Calculated properties

1. Ca2Mg3Ir2 in C2/m: r²SCAN elastic constant (C11) 90.9 GPa, elastic constant (C12) 38.5 GPa, elastic constant (C13) 40.0 GPa, elastic constant (C22) 106 GPa, elastic constant (C23) 60.7 GPa, elastic constant (C33) 101 GPa
2. Pt(111) on a polar orthorhombic hafnia-type ZrO₂(210) substrate: r2SCAN+rVV10 (remark: this method failed a lab check: a work of adhesion's change between two substrates) work of separation 1.51 J/m², work of adhesion (at most twice the metal's surface energy) 1.51 J/m², contact angle 106 degrees
3. monoclinic scandium indium nitride ScInN₂ in C2/m: DD-RSH-CAM calculated band gap 2.5 eV
4. trigonal Au₅CuSn₆ intermetallic in P3̄1m: r²SCAN volume 22 Å³/atom
5. corundum-type titanium(III) oxide in R3̄c: MS2 elastic constant C33 317 GPa, elastic constant C44 108 GPa, elastic constant C66 97.7 GPa
6. Mg2AsN3 in Cmc21, (100) surface, ending in Mg over N: r²SCAN surface energy 1.5 J/m2
7. NaHgOsO4 in Cmcm: r2SCAN+rVV10 shifted to the HSE06 gap refractive index at long wavelengths 2.00, electronic permittivity 4.01, refractive index at 589 nm 2.14, birefringence at long wavelengths 0.062, birefringence at 589 nm 0.116, onset of direct absorption at 1 per μm 2.07 eV
8. tetragonal gold zinc germanide Au₅Zn₄Ge in P4/mmm: r²SCAN density 13.6 g/cm³
9. orthorhombic Ag₂GeTe₂Se in Cmc2₁: HSE06 + SOC undoped carriers of each sign (300 K) 2.8e+14 per cm³, undoped carriers of each sign (600 K) 1.5e+17 per cm³, undoped carriers of each sign (900 K) 2e+18 per cm³
10. LaAlO3 in Cmcm, Al vacancy, site 4c at 0 0.41 0.25: r2SCAN with HSE06 band edges transition level above valence band (+3/+2) 0.89 eV, transition level below conduction band (+3/+2) 5.19 eV, transition level above valence band (+2/+1) 1.36 eV, transition level below conduction band (+2/+1) 4.72 eV, transition level above valence band (-2/-3) 2.38 eV, transition level below conduction band (-2/-3) 3.70 eV
11. orthorhombic magnesium rhenium nitride Mg₃ReN₄ in Pmn2₁: r²SCAN other spins edge below the valence band top 3.18 eV, other spins edge above the conduction band bottom 0.25 eV
12. orthorhombic Au₂CuAgIn₄Te₈ in Amm2, +2% (001) biaxial strain: r²SCAN longest distance from Ag to its first shell of neighbours 2.770 Å, strain normal to the (001) plane -2.753 %